DFT results

Boltzmann equation in r²SCAN+U gives Mg3CoO4 (R-3m) (temperature: 300) a mean fractional linewidth ⟨Γ/ω⟩ at T = 300 K from the r2SCAN+U phonon Boltzmann equation of 1.10 % and a coherence fraction κC/κL at 300 K (r2SCAN+U, BTE) of 3.00 %.